Computed values

At the r²SCAN+SOC level, TiMo₂ (#67) shows a conventional cell volume of 191.9 Å³ and a number of formula units Z of 4.